Calculated properties

Q: What does DFT (r2SCAN) give for Ca11(CN2)2N6 [P42/mnm]?
A: The field gradient Vzz (C) is -4.00 ×10²¹ V/m² and the field gradient's asymmetry (C) is 0.02.